DFT results

DFT (PBEsol) run on SnHf₂SiO₈ (Cmmm, No. 65) finished: softest optical mode frequency at q = 0 (negative if unstable) = 77.40 cm⁻¹, ⟨ε∞⟩ = 4.482, isotropically averaged linear thermal expansion coefficient (TEC) at 300 K = 3.419 ppm/K, Grüneisen γ(300 K) = 0.855, Cp at 300 K = 220.0 J/(mol K), third-law entropy at 298.15 K = 205.1 J/(mol K)
r2SCAN+U run on Mn₂VO₆ (P4₂/mnm, No. 136) finished: constant-volume heat capacity (Cv, 50 K) = 7.2 J/(mol K), constant-volume heat capacity (Cv, 100 K) = 42.3 J/(mol K), constant-volume heat capacity (Cv, 200 K) = 115.2 J/(mol K), constant-volume heat capacity (Cv, 298 K) = 159.3 J/(mol K), constant-volume heat capacity (Cv, 600 K) = 204.3 J/(mol K), constant-volume heat capacity (Cv, 1000 K) = 216.9 J/(mol K)
DFT (r2SCAN) run on MgTiB₄ (P6/mmm, No. 191) finished: energy above the convex hull = 24 meV per atom, E_coh = 5.82 eV/atom, DOS at EF = 0.13 per eV per atom, bare electronic specific heat coefficient γ = 1.86 mJ/(mol K²), calculated density = 3.52 g/cm³
DFT (PBEsol) run on AuRhO₂ (R-3m, No. 166) finished: third-law entropy at 298.15 K = 86.48 J/(mol K)
r2SCAN+rVV10 run on La₃Te₂S (C2/m, No. 12) finished: energy above the convex hull = 24 meV per atom, E_coh = 5.49 eV/atom, DOS at EF = 0.43 per eV per atom, bare electronic specific heat coefficient γ = 6.12 mJ/(mol K²), calculated density = 6.32 g/cm³, formation energy with SOC = -2.022 eV/atom
r2SCAN, quasi-harmonic to first order, at constant pressure, with the electrons' part, if any run on Ru₇B₃ (P6₃mc, No. 186) finished: r2SCAN isobaric heat capacity at 300 K = 219 J/(mol K)
DFT (r2SCAN) run on Ruddlesden–Popper Sr₃Ti₂O₇ (I4/mmm, No. 139) finished: bulk modulus K at T = 300 K = 143 GPa, heat capacity Cp at 300 K = 254 J/(mol K), specific heat capacity at 300 K = 0.540 J g⁻¹ K⁻¹
DFT (r2SCAN) run on NdAuAl (Pnma) (remark: 4f levels left out) finished: energy above the convex hull = 0.0 meV per atom, DOS at EF = 0.69 per eV per atom, bare electronic specific heat coefficient γ = 4.89 mJ/(mol K²), calculated density = 9.18 g/cm³, formation energy with SOC = -0.823 eV/atom
DFT (r2SCAN) run on Sr₆AlRu₂O₁₂ (C2/m, No. 12) finished: phonon entropy Sph(50 K) = 29 J/(mol K), phonon entropy Sph(100 K) = 122 J/(mol K), phonon entropy Sph(200 K) = 317 J/(mol K), phonon entropy Sph(298 K) = 477 J/(mol K), phonon entropy Sph(600 K) = 804 J/(mol K), phonon entropy Sph(1000 K) = 1063 J/(mol K)
DFT (r2SCAN) run on Sc₄Ti₂Ge₃N₃ (C2/c, No. 15) finished: energy above the convex hull = 66 meV per atom, E_coh = 5.69 eV/atom, DOS at EF = 0.31 per eV per atom, bare electronic specific heat coefficient γ = 8.6 mJ/(mol K²), calculated density = 5.14 g/cm³
PBEsol+DMFT run on Ir₂PtNi (Pmmm, No. 47) finished: Sommerfeld coefficient = 12.304 mJ/(mol K²)
DFT (r2SCAN) run on Li₆Ir₂Ga (R-3m, No. 166) finished: energy above the convex hull = 41 meV per atom, E_coh = 3.20 eV/atom, DOS at EF = 0.33 per eV per atom, bare electronic specific heat coefficient γ = 7.02 mJ/(mol K²), calculated density = 6.80 g/cm³, formation energy with SOC = -0.241 eV/atom
DFT (r2SCAN) run on Ag₃Al₇ (P-1, No. 2) finished: energy above the convex hull = 37 meV per atom, E_coh = 3.36 eV/atom, DOS at EF = 0.31 per eV per atom, bare electronic specific heat coefficient γ = 7.3 mJ/(mol K²), calculated density = 5.21 g/cm³
DFT (r2SCAN) run on Ca₃Ir₇B₂ (R-3m, No. 166) finished: energy above the convex hull = 71 meV per atom, E_coh = 6.24 eV/atom, DOS at EF = 0.55 per eV per atom, bare electronic specific heat coefficient γ = 15.6 mJ/(mol K²), calculated density = 13.14 g/cm³, formation energy with SOC = -0.531 eV/atom
DFT (r2SCAN) run on Y₃Zn₂Al₄ (C2/m, No. 12) finished: energy above the convex hull = 9 meV per atom, E_coh = 3.83 eV/atom, DOS at EF = 0.51 per eV per atom, bare electronic specific heat coefficient γ = 10.71 mJ/(mol K²), calculated density = 4.50 g/cm³
DFT (r2SCAN) run on Ti₅Sn₃Se (P6₃/mcm, No. 193) finished: energy above the convex hull = 3 meV per atom, E_coh = 4.56 eV/atom, DOS at EF = 0.55 per eV per atom, bare electronic specific heat coefficient γ = 11.79 mJ/(mol K²), calculated density = 6.77 g/cm³, formation energy with SOC = -0.589 eV/atom